Calculated properties

- Y16Zr21N40 (R-3m): PBEsol cell volume (hexagonal axes, 231 atoms) 3038 Å³
- HfNiGa$_{2}$ (Cmcm): SevenNet-0 (machine-learned potential) volume of the unit cell (Z = 4) 245.6 Å³
- Tb$_{4}$N$_{2}$Se$_{3}$ (C2/m): r2SCAN unit cell volume 416.7 Å³, number of formula units Z 2
- YCrNbO$_{6}$ (P2/c): r2SCAN+U volume of the conventional unit cell (Z = 4) 414.4 Å³, volume per atom 11.51 Å³
- Li$_{2}$ZnCl$_{4}$ (P-42m): SG4 volume of the unit cell (Z = 1) 161.2 Å³
- Li$_{24}$Hf$_{12}$AsN$_{23}$ (P31m): r2SCAN unit cell volume (60 atoms) 613.8 Å³
- COS (R3m): optPBE-vdW volume of the unit cell (hexagonal axes) 194.5 Å³, number of formula units Z 3
- InGaBAlP$_{4}$ (Pm): GFN1-xTB (tight binding) volume of the unit cell 163.0 Å³, number of atoms in the cell 8
- Ti$_{2}$RuNiP$_{2}$ (I-42d): PBEsol unit cell volume 346.1 Å³, number of formula units Z 4
- La$_{2}$YBiO$_{4}$Te$_{2}$ (Amm2): SevenNet-l3i5 (machine-learned potential) cell volume V 430.1 Å³, number of formula units Z 2
- ZrNb2N (P4/nmm): PBEsol unit cell volume 119.9 Å³, number of formula units Z 2
- Zn$_{2}$HfSnO$_{6}$ (R3): SevenNet-0 (machine-learned potential) cell volume (hexagonal axes) 354.0 Å³, number of formula units Z 3, volume per atom 11.80 Å³
- Ta2PtSe7 (C2/m): vdW-DF3-opt2 unit cell volume 879.6 Å³, number of atoms in the cell 40
- Ba$_{2}$Cu$_{2}$O$_{3}$ (C2/m): PBEsol unit cell volume (Z = 2) 286.8 Å³
- CuPt$_{3}$CrS$_{5}$ (P1): r2SCAN+rVV10 cell volume 1405 Å³, number of formula units Z 8, volume per atom 17.56 Å³
- AlB$_{2}$P$_{3}$ (Imm2): PBE volume of the unit cell (Z = 2) 173.1 Å³